TaB(001) on top of cubic GeTe(100)
functional: r²SCAN+rVV10 with HSE06 band edges
remark: this method failed a lab check: a barrier's change between two metals on one substrate
n-type SBH: 0.396 eV
p-type SBH: -0.115 eV

Ta5N6(0001) on top of SrS2(001)
functional: r²SCAN+rVV10 with HSE06 band edges
remark: this method failed a lab check: a barrier's change between two metals on one substrate
n-type SBH: 1.77 eV
p-type SBH: 0.608 eV

TiRu(111) on top of hexagonal CdS(0001)B, lattice match 4
functional: r²SCAN+rVV10 with HSE06 band edges
remark: this method failed a lab check: a barrier's change between two metals on one substrate
n-type SBH: 0.509 eV
p-type SBH: 1.68 eV

a-Ti0.8Ga0.2O1.9/InGaAs2 heterojunction
functional: r²SCAN with hybrid band edges
remark: a learned potential made the glass; this method failed its lab check
electron tunneling barrier: 1.596 eV
hole tunneling barrier: 2.717 eV